Calculated properties

Within DFT (r2SCAN), EuHfO3 (Imma) is found to have a magnetic moment of 7.0 μB/formula unit. HfTi2VO8 (Pm) was studied in hybrid DFT (HSE06) (remark: another spin order may be lower), where its magnetic moment equals 1.00 μB/formula unit. Within DFT (r2SCAN), KMg5Sn2 (R-3m) is found to have a magnetic moment of 0.00 μB/formula unit. Within DFT (PBEsol), cerium tritelluride (Cmcm) (remark: in its own antiferromagnetic order) is found to have a magnetic moment of 0.00 μB/formula unit. Rb2Al4SnTe8 (C2) was studied in DFT (r2SCAN), where its magnetic moment equals 0.00 μB/formula unit. NiPt2Al2 (P4/m) was studied in DFT (r2SCAN) (remark: the magnetic order is undecided), where its magnetic moment equals 0.29 μB/formula unit. Within DFT (r2SCAN), TiRu6Si5 (Cmmm) is found to have a magnetic moment of 0.00 μB/formula unit. Within DFT (r2SCAN), TlBiTi2O6 (R3m) is found to have a magnetic moment of 0.00 μB/formula unit. Sc2P3N7 (P-42_1m) was studied in DFT (r2SCAN), where its magnetic moment equals 0.00 μB/formula unit. LiSrP (P6_3/mmc) was studied in DFT (r2SCAN), where its magnetic moment equals 0.00 μB/formula unit. Within DFT (r2SCAN), CoGeF6 (R-3) is found to have a magnetic moment of 0.00 μB/formula unit. TeO3 (R-3c) was studied in hybrid DFT (HSE06), where its magnetic moment equals 0.00 μB/formula unit. CeTa4B4C (Immm) was studied in DFT (PBE), where its magnetic moment equals 0.00 μB/formula unit. EuCoGe2 (Immm) was studied in PBE+U (remark: another spin order may be lower), where its magnetic moment equals 7.0 μB/formula unit. FeVO3 (C2) was studied in r2SCAN+U (remark: the magnetic order is undecided), where its magnetic moment equals 0.00 μB/formula unit. Within DFT (r2SCAN), ErScAuGa (F-43m) (remark: another spin order may be lower) is found to have a magnetic moment of 2.93 μB/formula unit. Y2MoWO8 (C2) was studied in OFR2 (remark: another spin order may be lower), where its magnetic moment equals 1.99 μB/formula unit. Within DFT (r2SCAN), Mn2CoGe3 (Cmmm) is found to have a magnetic moment of 0.00 μB/formula unit. Within hybrid DFT (HSE06), Pb15Zr16GeO48 (Imm2) is found to have a magnetic moment of 0.00 μB/formula unit. Within r2SCAN+D3(BJ), vanadium(III) oxychloride (Pmmn) (remark: other calculations of this phase find no net moment) is found to have a magnetic moment of 2.00 μB/formula unit. Ca2RuTaO6 (P4/mmm) was studied in DFT (PBE) (remark: another spin order may be lower), where its magnetic moment equals 1.04 μB/formula unit. Within r2SCAN+rVV10, BaSr2Eu2Cl10 (I4/mmm) is found to have a magnetic moment of 14.00 μB/formula unit. rocksalt uranium monoxide was studied in BEEF-vdW, where its magnetic moment equals 2.23 μB/formula unit. Within r2SCAN+U, Ni2F5 (C2/c) is found to have a magnetic moment of 5.00 μB/formula unit.